| compound | space group | theory | remark | result |
|---|---|---|---|---|
| B2 CoAl | Pm-3m | DFT (r2SCAN) | - | unit cell volume (Z = 1) 22.50 Å³ |
| CaN2 | I4/mmm | vdW-DF-C09 | - | unit cell volume 74.21 Å³; number of formula units Z 2 |
| BiRuO3 | R3c | CHGNet 0.3.0 (machine-learned potential) | doubtful: it relaxed to a cell whose proportions differ from the given one's by over 8% | cell volume (hexagonal axes, 30 atoms) 384.5 Å³; volume per atom 12.82 Å³ |
| YReFe4 | F-43m | DFT-PBEsol | - | cell volume V (24 atoms) 321.1 Å³; volume per atom 13.38 Å³ |
| PF3 | Ama2 | HSE06+D3 | doubtful: two programs disagree under rev-vdW-DF2 | volume of the unit cell 291.9 Å³; number of formula units Z 4 |
| LaYV2O8 | I-4m2 | r2SCAN+D3(BJ) | - | unit-cell volume (24 atoms) 339.1 Å³ |
| Fe4PtNi3 | P4/mmm | EAM (force field) | - | unit cell volume 91.89 Å³; number of formula units Z 1 |
| CsBrF2 | P63/mmc | DFT (r2SCAN) | - | volume of the unit cell (Z = 2) 249.0 Å³ |
| RhAl5 | I4/mcm | DFT-PBE | - | unit cell volume 401.0 Å³; number of formula units Z 4 |
| cristobalite-type BAsO4 | I-4 | DFT-PBEsol | - | cell volume V 139.3 Å³; number of atoms in the cell 12 |
| Hf4AgSnN2 | P-6m2 | PET-OMat-S (machine-learned potential) | - | conventional cell volume 132.1 Å³; number of formula units Z 1 |
| Pt3IrSi4 | Cm | DFT (r2SCAN) | - | volume of the conventional unit cell 474.5 Å³; number of atoms in the cell 32 |